We ran r2SCAN+SOC on Nb3HfCN2 in #44 and found that its unit cell volume is 174.9 Å³, its number of atoms in the cell is 14 and its volume per atom is 12.49 Å³.
When FeCoBr6 in #12 is calculated with r2SCAN+U+rVV10, the unit cell volume is 446.7 Å³ and the number of atoms in the cell is 16.
When RuMo in #187 is calculated with r²SCAN, the unit cell volume is 29.15 Å³ and the number of formula units Z is 1.
When MgGeN2 in P3m1 is calculated with r²SCAN, the unit cell volume is 47.72 Å³ and the number of formula units Z is 1.